{"compound": "Tl4Ga4Se6TeS", "space_group": "Amm2", "method": "DFT-PBE", "unit-cell volume (32 atoms) [Å³]": 892.2}
{"compound": "HfNb", "space_group": "P2_1/m", "method": "SCAN+rVV10", "unit cell volume (4 atoms) [Å³]": 77.65}
{"compound": "SnAu2InSb2", "space_group": "P-4m2", "method": "AM05", "unit cell volume (Z = 1) [Å³]": 150.2, "volume per atom [Å³]": 25.03}
{"compound": "CuVF8", "space_group": "C2/m", "method": "r²SCAN+U", "cell volume V [Å³]": 562.8, "number of formula units Z": 4, "volume per atom [Å³]": 14.07}
{"compound": "TlAcFe2O6", "space_group": "Imm2", "method": "r²SCAN+U", "unit cell volume (Z = 2) [Å³]": 244.0}
{"compound": "Ti53InC27N27", "space_group": "P1", "method": "DFT-r2SCAN", "unit cell volume (108 atoms) [Å³]": 1065, "volume per atom [Å³]": 9.860}
{"compound": "Zr3Si3N8", "space_group": "R3", "method": "PET-OMat-S+D3(BJ) (machine-learned potential)", "unit cell volume (hexagonal axes, 42 atoms) [Å³]": 491.9, "volume per atom [Å³]": 11.71}
{"compound": "KNaSb2S4", "space_group": "P1", "method": "DFT-r2SCAN", "unit-cell volume [Å³]": 453.3, "number of formula units Z": 2}
{"compound": "ZrNbO4", "space_group": "P4/mmm", "method": "PET-OMat-S (machine-learned potential)", "unit cell volume (6 atoms) [Å³]": 65.70, "volume per atom [Å³]": 10.95}
{"compound": "TaNb2S6H3", "space_group": "Cm", "method": "HSE06+D3(BJ)", "cell volume (Z = 2) [Å³]": 336.7}
{"compound": "Bi2SbSe4", "space_group": "Imma", "method": "DFT (LDA)", "conventional cell volume (28 atoms) [Å³]": 793.1}
{"compound": "Sc2ZnGa3", "space_group": "P3m1", "method": "DFT-r2SCAN", "unit cell volume [Å³]": 104.5, "number of formula units Z": 1}
{"compound": "Al2Se5", "space_group": "C2/m", "method": "r²SCAN+D3(BJ)", "conventional cell volume (Z = 2) [Å³]": 348.7}
{"compound": "Li3Mg2Ni2", "space_group": "R-3m", "method": "DFT-r2SCAN", "volume of the unit cell (hexagonal axes, Z = 3) [Å³]": 304.7, "volume per atom [Å³]": 14.51}
{"compound": "Rb2CrF5", "space_group": "P4/mmm", "method": "r²SCAN+U", "cell volume [Å³]": 150.2, "number of formula units Z": 1}
{"compound": "tetragonal PbTiO3", "method": "PET-OMat-S (machine-learned potential)", "remark": "doubtful: it relaxed to a cell whose proportions differ from the given one's by over 8%", "conventional cell volume (Z = 1) [Å³]": 70.22}